Task: estimate the MACE-MPA-0 (machine-learned potential) result for ScZrGe$_{2}$As$_{2}$ (P4mm).
Answer: volume of the unit cell 113.4 Å³ and number of atoms in the cell 6

Q: What does DFT (PBEsol) give for CsKSnCl$_{6}$ (F-43m)?
A: The cell volume V (36 atoms) is 1049 Å³.

Q: What does DFT (r2SCAN) give for ZnZr$_{3}$ (P6$_{3}$/mmc)?
A: The volume of the unit cell (8 atoms) is 164.6 Å³.

Q: What does EAM (force field) give for Ti$_{2}$TaW$_{3}$ (P3m1)?
A: The unit cell volume is 101.6 Å³ and the number of formula units Z is 1.

Q: What does optB88-vdW give for ZnBi2 (P-3m1)?
A: The volume of the conventional unit cell (3 atoms) is 85.78 Å³ and the volume per atom is 28.59 Å³.

Q: What does DFT (r2SCAN) give for NbFeGe (P4/nmm)?
A: The unit cell volume (6 atoms) is 89.34 Å³.

Q: What does r2SCAN+rVV10 give for RbBaHgBr5 (C2/c)?
A: The cell volume V (Z = 4) is 1298 Å³.

Task: estimate the DFT (r2SCAN) result for Sc$_{2}$Zr$_{5}$B$_{12}$N (R-3m).
Answer: cell volume (hexagonal axes) 621.6 Å³, number of formula units Z 3 and volume per atom 10.36 Å³

Q: What does r2SCAN+rVV10 give for Mg$_{2}$ZnTe$_{3}$ (Pnnm)?
A: The unit-cell volume (24 atoms) is 767.0 Å³ and the volume per atom is 31.96 Å³.

Q: What does DFT (r2SCAN) give for FeRuP8 (C2)?
A: The unit cell volume (Z = 2) is 305.2 Å³.

Task: estimate the DFT (PBEsol) result for LaNa$_{2}$BiS$_{4}$ (P-1).
Answer: unit cell volume (Z = 3) 578.3 Å³

Task: estimate the r2SCAN+rVV10 result for NiMnF8 (I-4).
Answer: cell volume (80 atoms) 877.6 Å³